Simulation summary

CrP2 (Cmc21) by r²SCAN -> unit cell volume 153.5 Å³, number of formula units Z 4, volume per atom 12.79 Å³
Ag1 Cd1 Ga1 Te3 (Cc, monoclinic) by r²SCAN -> unit-cell volume (24 atoms) 773.5 Å³, volume per atom 32.23 Å³
N4 Nb3 Ta1 (Pmm2, orthorhombic) by GGA-PBE -> cell volume V 85.81 Å³, number of formula units Z 1
In2 Mn1 (P4/mmm, tetragonal) by PET-OMat-S (machine-learned potential) -> conventional cell volume (Z = 1) 60.49 Å³